At the r2SCANh level, Na3 S2 Se2 V1 [Fmm2, #42] shows a calculated energy gap of 1.6 eV.
At the HSE06 level, a disordered solid solution of V0.25Ti0.75O2 [Pnma, #62] shows a calculated energy gap of 2.6 eV.
According to HSE06, ZnNpF6·3H2O [C2/c, #15] has a calculated energy gap of 3.9 eV.
At the HSE06 level, FrLiCmO3 [Cmcm, #63] shows a calculated energy gap of 0.4 eV.